DFT results

When PdSn:Ni (6 Ni_Pd per 12 Pd sites) is calculated with r²SCAN, the relative volume change upon formation from the pure elements is -9.85 %, the heat of formation (ΔH_form) is -0.3769 eV/atom and the energy with respect to the most stable combination of other phases is 0.0470 eV/atom. When Sc₄Rh₂Ga (space group R3̄m) is calculated with PBEsol+DMFT, the γel is 10.500 mJ/(mol K²). When a 2D form of Zr₃VSe₈ (space group R3̄m) (1 layer) is calculated with PBEsol+DMFT, the γel is 38.11 mJ/(mol K²). We ran PBEsol+DMFT on TaCo₄Ga₃ (space group I4/mmm) and found that its γel is 52.256 mJ/(mol K²). We ran PBEsol+DMFT on ScCo₂Al (space group Pm3̄m) and found that its γel is 3.004 mJ/(mol K²). When Ti8Co6PdPt (space group P2/m) is calculated with PBEsol+DMFT, the γel is 85.63 mJ/(mol K²). When MnCrN₂ (space group P4/mmm) is calculated with r²SCAN, quasi-harmonic to first order, at constant pressure, with the electrons' part, if any, the CP (r²SCAN, T = 300 K) is 78.8 J/(mol K). We ran PBEsol+DMFT on ZrNb2Al (space group P4/mmm) and found that its γel is 11.600 mJ/(mol K²). Measurements on Li2HfO3 (monoclinic, C2/c) find a standard entropy of 96.2 J/(mol K) (298 K). We ran r²SCAN, harmonic on Li2HfO3 (space group Cmmm) and found that its first phonon band gap edge ratio from r2SCAN (upper/lower, 1 when there is no gap) is 1, its zero-point energy (r2SCAN) is 68.4 meV atom⁻¹ and its phonon entropy at 298 K calculated with r2SCAN is 105.0 J/(mol K). We ran r²SCAN on ScPdSn (space group P6̄2m) and found that its E_above_hull is 0.0 meV atom⁻¹, its cohesive energy Ec is 4.67 eV per atom, its density of states at the Fermi level is 0.28 per eV per atom, its Sommerfeld constant without mass enhancement is 2.01 mJ/(mol K²), its mass density is 7.69 g/cc and its formation energy E_f calculated with spin–orbit coupling (SOC) is -0.874 eV per atom. We ran r²SCAN on ScPt₂Zn₄ (space group P4₂/mnm) and found that its E_above_hull is 65 meV atom⁻¹, its cohesive energy Ec is 3.66 eV per atom, its density of states at the Fermi level is 0.38 per eV per atom, its Sommerfeld constant without mass enhancement is 6.23 mJ/(mol K²), its mass density is 10.38 g/cc and its formation energy E_f calculated with spin–orbit coupling (SOC) is -0.606 eV per atom. When La₂ScIr₄As₃ (space group P4̄m2) is calculated with r²SCAN, the E_above_hull is 134 meV atom⁻¹, the cohesive energy Ec is 5.86 eV per atom, the density of states at the Fermi level is 0.45 per eV per atom, the Sommerfeld constant without mass enhancement is 10.5 mJ/(mol K²), the mass density is 11.46 g/cc and the formation energy E_f calculated with spin–orbit coupling (SOC) is -0.943 eV per atom. In experiments on SiO2 (amorphous, fused quartz fiber), the linear thermal expansion coefficient is 0.54 10⁻⁶/K. In experiments on SiO2 (quartz α), the heat capacity is 44.43 J/(mol K). In experiments on SiO2 (α, hexagonal, P3121), the Grüneisen parameter is 0.7 (high-temperature value, thermal expansion). In experiments on SiO2 (γ-tridymite), the standard entropy is 10.4 cal/(mol K) (298 K, low-temperature form, below 390 K). We ran PET-OMAD-S (machine-learned potential) on silicon(IV) oxide (SiO₂) (space group Ama2) and found that its min. optical phonon freq. at Γ (imag. as negative) is 32.19 1/cm, its isotropically averaged linear thermal expansion coefficient (TEC) at 300 K is 20.51 10⁻⁶/K, its thermodynamic Grüneisen parameter γth at 300 K is 0.864, its constant-pressure heat capacity (Cp) at 300 K is 46.44 J/(mol K) and its 298.15 K entropy is 48.03 J/(mol K). When Pd₅Ga (space group Cmmm) is calculated with r²SCAN, the E_above_hull is 22 meV atom⁻¹, the cohesive energy Ec is 4.22 eV per atom, the density of states at the Fermi level is 0.90 per eV per atom, the Sommerfeld constant without mass enhancement is 12.66 mJ/(mol K²) and the mass density is 11.32 g/cc. When Pd₂P (space group Fm3̄m) is calculated with PET-OMAD-S (machine-learned potential), the min. optical phonon freq. at Γ (imag. as negative) is 171.3 1/cm, the isotropically averaged linear thermal expansion coefficient (TEC) at 300 K is 11.76 10⁻⁶/K, the thermodynamic Grüneisen parameter γth at 300 K is 2.495, the constant-pressure heat capacity (Cp) at 300 K is 71.67 J/(mol K) and the 298.15 K entropy is 101.64 J/(mol K). When LuCOB (Ca₄LuO(BO₃)₃) (space group Cm) is calculated with r²SCAN, the S_vib(50 K) is 22 J/(mol K), the S_vib(100 K) is 79 J/(mol K), the S_vib(200 K) is 211 J/(mol K), the S_vib(298 K) is 322 J/(mol K), the S_vib(600 K) is 569 J/(mol K) and the S_vib(1000 K) is 778 J/(mol K).